Task: estimate the MACE-MPA-0 (machine-learned potential) result for intermetallic TaMo4 (R-3m).
Answer: lowest optical phonon at the zone centre (negative if imaginary) 169.3 cm⁻¹

Q: What does HSE06 give for a Si vacancy in MgSi2B12 (Pnma) (4c site (0.08, 0.25, 0.87))?
A: The transition level above valence band (-2/-3) is 2.03 eV and the transition level below conduction band (-2/-3) is 0.61 eV.

Q: What does r²SCAN+rVV10 give for Pm-3m AuZn(100) covered by P4/mcc NbTe4(110), coincidence cell 4?
A: The work of separation is 1.09 J/m², the shortest distance across is 2.57 Å and the contact potential is -0.294 eV.

Q: What does r2SCAN give for RbBS3 (P21/c)?
A: The highest phonon frequency is 756 cm-1, the mean phonon frequency is 294 cm-1, the Debye temperature of the mean phonon frequency is 564 K, the widest phonon gap is 89 cm-1, the zero point energy is 54.7 meV/atom and the isochoric specific heat at 298 K is 0.524 J/(g K).

Task: estimate the SevenNet-l3i5 (machine-learned potential) result for intermetallic VCu3 (P63/mmc).
Answer: formation energy 0.17 eV/atom

Q: What does PET-MAD-S 1.6 (machine-learned potential) give for VW2NbC4 (Cmmm)?
A: The bulk modulus is 307 GPa.

Q: What does r2SCAN give for Cl incorporated on the F sublattice in a sheet of AcFBrI (site fraction 1/9)?
A: The substitution energy is 3.20 eV.

Q: What does r²SCAN, against HSE06's band edges give for Sn on Sb's site in BiSbO3 (Pna21)?
A: The defect's donor level, below the conduction-band bottom is 1.91 eV, the defect's acceptor level, above the valence-band top is 1.52 eV and the defect's deepest level, from the nearer band edge is 1.52 eV.

Q: What does r²SCAN+U+rVV10 give for MnInIBr2 (P21/m)?
A: The energy above hull is 107 meV/atom, the density is 4.37 g/cm³ and the formation energy with spin-orbit coupling is -0.848 eV/atom.

Q: What does r²SCAN-L give for intermetallic Ti6TaAl5 (P2/m)?
A: The theoretical band gap is 0.00 eV.

Q: What does r2SCAN give for intermetallic Sr4NiGa3 (Pmm2) (remark: metallic, and in good metals electrons carry most of the heat)?
A: The bulk over shear modulus is 2.02, the longitudinal sound speed is 3.50 km/s, the transverse sound speed is 1.91 km/s, the mean sound speed is 2.13 km/s, the Debye temperature is 204 K and the minimum lattice thermal conductivity is 0.42 W/(m K).

Task: estimate the r²SCAN+rVV10 result for palladium platinum bromide (PdPtBr5) (C2/m).
Answer: theoretical band gap with spin-orbit coupling 0.00 eV